According to r2SCAN meta-GGA, an YSb contact to InGaAs$_{2}$(110) has an interface energy of -0.59 J m⁻².